Q: What does DFT-PBEsol give for CuCo2Ta in P3m1, no. 156 (remark: another spin order may be lower)?
A: The total magnetic moment per formula unit is 3.00 μB.

Task: estimate the DFT-HSE06 result for PbZrO3 (lead(II) zirconate) in P4/nmm, no. 129.
Answer: net magnetic moment 0.00 μB/formula unit

Task: estimate the DFT-r2SCAN result for Pt3Pd12Ir in P4/mmm, no. 123.
Answer: net moment 3.88 μB/formula unit

Q: What does DFT-r2SCAN give for Mo2TaC2 in Cmc21, no. 36?
A: The total spin moment per formula unit is 0.00 μB.

Q: What does DFT-r2SCAN give for antiperovskite AlY3C?
A: The total spin moment per formula unit is 0.00 μB.

Task: estimate the DFT-r2SCAN result for NaVO2 in P2/c.
Answer: magnetic moment 0.00 μB/formula unit

Task: estimate the DFT-r2SCAN result for AuNb2Ti5 in I4/mmm, no. 139.
Answer: total magnetic moment per formula unit 0.00 μB

Q: What does DFT-r2SCAN give for In3HgAu2 in Pn-3m, no. 224?
A: The magnetic moment per formula unit is 0.00 μB.